First-principles data

At the r2SCAN+rVV10 level, C5H10Cl3MoO2 (P-1) shows a density of states effective mass for electrons of 9.0 m_e, an effective density of states in the conduction band at room temperature of 6.8e+20 cm⁻³, an E(next same-spin CB) − E(lowest CB) of 0.00 eV, an exchange splitting between the conduction band minima of the two spin channels of 0.19 eV, a mh of 15 m_e and a hole density-of-states effective mass of 9.5 m_e.
At the r2SCAN+U+rVV10 level, Rb3CrCl7 (P4/mbm) shows a Cr 3d partial density of states at the Fermi level per eV per Cr atom of 0.98 and a Cl 3p partial density of states at the Fermi level per eV per Cl atom of 1.13.
At the DFT (r2SCAN) level, Ag5Al6 (C2/m) shows a smallest aluminum–aluminum separation d_min of 2.73 Å, a NN Ag–Al separation of 2.76 Å and a smallest silver–silver separation d_min of 2.81 Å.
According to HSE06+SOC, hole-type charge carriers in barium triselenide (BaSe3) (P-421m) has a thermopower S with 1e+18 carriers/cm³ at room temperature of 597 μV K⁻¹, a thermopower S with 1e+19 carriers/cm³ at room temperature of 404 μV K⁻¹, a thermopower S with 1e+20 carriers/cm³ at room temperature of 246 μV K⁻¹ and a thermopower S with 1e+21 carriers/cm³ at room temperature of 143 μV K⁻¹.
At the r2SCAN+rVV10 level, ordered Ga0.5Al0.5As (P3m1) shows a volume of 22.6 A^3/atom.
At the DFT (r2SCAN) level, Mg2Sc2Sn2O9 (P-3c1) shows a volume of 11.5 A^3/atom.
At the r2SCAN+SOC level, hole-type charge carriers in Ag2BeSnS4 (I-4) shows a thermopower S with 1e+18 carriers/cm³ at 600 K of 774 μV K⁻¹, a thermopower S with 1e+19 carriers/cm³ at 600 K of 575 μV K⁻¹, a thermopower S with 1e+20 carriers/cm³ at 600 K of 378 μV K⁻¹ and a thermopower S with 1e+21 carriers/cm³ at 600 K of 185 μV K⁻¹.
According to hybrid DFT (HSE06), RbNaMnCl4 (P21/m) has a size of the largest magnetic moment inside any manganese atomic sphere of 4.30 Bohr magnetons.
At the r2SCAN+rVV10 with HSE06 band edges level, face-centered cubic Al(100)/anosovite-type Ta3N5(023) (remark: this method failed a lab check: a barrier's change between two metals on one substrate) shows a Schottky barrier height for electrons of 0.15 eV and a Schottky barrier height for holes of 2.09 eV.
According to DFT (r2SCAN), Ni2PdGe2 (Immm) has a number of electrons in occupied 4p states per Ge atom of 2.9 and a normalized first moment of the occupied Ge 4p projected density of states about EF of -4.42 eV.
At the DFT (r2SCAN) level, TiPd (P4/mmm) shows an Im ε_inter at ħω = 3 eV of 12 and an Im ε_inter at ħω = 5 eV of 11.
According to r2SCAN+D4, the MgCdSSe(010) surface (Pmc21) (d_slab = 21.5 Å) has a surface ionisation energy of 6.37 eV.
At the r2SCAN+U level, NiTaO4 (P2/c) shows a density of states effective mass for electrons of 1.3 m_e, an effective density of states in the conduction band at room temperature of 3.7e+19 cm⁻³, an E(next same-spin CB) − E(lowest CB) of 0.36 eV, an exchange splitting between the conduction band minima of the two spin channels of 1.90 eV, a mh of 2.8 m_e and a hole density-of-states effective mass of 2.6 m_e.
According to DFT (r2SCAN), Na3(SeO4)F (P-43m) has a distance to the convex hull of 38 meV/atom, a cohesive energy of 3.78 eV atom⁻¹ and a mass per unit volume of 3.07 g/cc.
At the DFT (r2SCAN) level, TiAu4Al (Cmmm) shows a smallest gold–gold separation d_min of 2.76 Å, a NN Au–Al separation of 2.77 Å and a NN Ti–Au separation of 2.77 Å.
According to DFT (r2SCAN), InAlPAs (R3m) (-1% (0001) biaxial strain) (remark: without LO-TO splitting) has a highest-frequency Γ mode without LO–TO splitting of 422 cm⁻¹.